CrCo4 [No. 87] / PBEsol+DMFT / electronic heat capacity coefficient γ 41.385 mJ/(mol K²)
Sr2Zn2Bi3 [No. 12] / r2SCAN+rVV10 / energy above hull 32 meV/atom / cohesive energy 2.73 eV/atom / states at Fermi level 0.03 per eV per atom / unenhanced Sommerfeld coefficient 0.56 mJ/(mol K²) / density 7.31 g/cm³ / formation energy with spin-orbit coupling -0.587 eV/atom
FeRh6Ir [No. 225] / r²SCAN / energy above hull 0.0 meV/atom / cohesive energy 5.64 eV/atom / states at Fermi level 0.86 per eV per atom / unenhanced Sommerfeld coefficient 16.24 mJ/(mol K²) / density 13.15 g/cm³ / formation energy with spin-orbit coupling -0.090 eV/atom
Mg3Cu3S4Te2 [P3m1] / PBEsol+DMFT / electronic heat capacity coefficient γ 17.09 mJ/(mol K²)
Ta5VCo10 [Immm], -1.5% biaxial strain in the (001) plane / PBEsol+DMFT / electronic heat capacity coefficient γ 61.76 mJ/(mol K²)
Ag6PaCl12 [R-3] / r2SCAN+rVV10 / energy above hull 38 meV/atom / cohesive energy 3.30 eV/atom / states at Fermi level 0.48 per eV per atom / unenhanced Sommerfeld coefficient 21.3 mJ/(mol K²) / density 4.67 g/cm³ / formation energy with spin-orbit coupling -1.109 eV/atom
A15 Mo3Ge / r²SCAN / vibrational entropy (50 K) 5.2 J/(mol K) / vibrational entropy (100 K) 28.8 J/(mol K) / vibrational entropy (200 K) 78.0 J/(mol K) / vibrational entropy (298 K) 113.2 J/(mol K) / vibrational entropy (600 K) 180.4 J/(mol K) / vibrational entropy (1000 K) 230.4 J/(mol K)
Ti2MnFe [No. 123] / r²SCAN / energy above hull 9 meV/atom / cohesive energy 4.48 eV/atom / states at Fermi level 0.82 per eV per atom / unenhanced Sommerfeld coefficient 7.76 mJ/(mol K²) / density 6.20 g/cm³
V5W3 [Cmmm] / r²SCAN / energy above hull 12 meV/atom / cohesive energy 5.96 eV/atom / states at Fermi level 1.08 per eV per atom / unenhanced Sommerfeld coefficient 20.40 mJ/(mol K²) / density 11.74 g/cm³ / formation energy with spin-orbit coupling -0.047 eV/atom
BaMg3Au2 [No. 191] / r²SCAN / energy above hull 19 meV/atom / cohesive energy 2.89 eV/atom / states at Fermi level 0.47 per eV per atom / unenhanced Sommerfeld coefficient 6.60 mJ/(mol K²) / density 6.85 g/cm³ / formation energy with spin-orbit coupling -0.562 eV/atom
Nb2BAs [No. 194] / r²SCAN / energy above hull 22 meV/atom / cohesive energy 6.28 eV/atom / states at Fermi level 0.29 per eV per atom / unenhanced Sommerfeld coefficient 2.76 mJ/(mol K²) / density 7.57 g/cm³
AgCu3Ni4O12 [No. 204] / r2SCAN+U / energy above hull 96 meV/atom / states at Fermi level 0.63 per eV per atom / unenhanced Sommerfeld coefficient 29.8 mJ/(mol K²) / density 6.49 g/cm³